DFT results

NaScPb2O6 (R3), +0.5% biaxial strain in the (10-10) plane
functional: PBEsol
lowest optical phonon at the zone centre (negative if imaginary): 118.8 cm⁻¹